- zircon scandium vanadate: r²SCAN volume of the conventional unit cell 281.3 Å³, number of atoms in the cell 24
- K3Mo10O30 (space group #12): r2SCAN+D3 volume of the conventional unit cell 1195 Å³, number of atoms in the cell 86